Simulation summary

crystal	symmetry	case	theory	formation energy E_f of the defect with charge +1 for a Fermi level at the top of the valence band [eV]	formation energy E_f of the defect with charge 0 for a Fermi level at the top of the valence band [eV]	formation energy E_f of the defect with charge -1 for a Fermi level at the top of the valence band [eV]	formation energy E_f of the defect with charge -2 for a Fermi level at the top of the valence band [eV]
double perovskite Ba2ScTaO6	Fm-3m	Ti on Ta's site, in the growth that favours it most	r2SCAN with HSE06 band edges	0.38	0.87	1.64	6.20